α-PbF2 (Pnma) was studied in vdW-DF-cx, where its volume of the unit cell equals 191.9 Å³ and its number of formula units Z equals 4. tetragonal NbIr3Al2 (P4/mmm) was studied in DFT (r2SCAN), where its volume of the unit cell (Z = 1) equals 85.40 Å³ and its volume per atom equals 14.23 Å³. Within HSEsol, hexagonal K6HgS4 (P63mc) is found to have a volume of the unit cell of 646.1 Å³ and a number of atoms in the cell of 22. monoclinic NaO3Cl (P21/m) was studied in vdW-DF-C09, where its volume of the unit cell equals 134.3 Å³ and its number of atoms in the cell equals 10.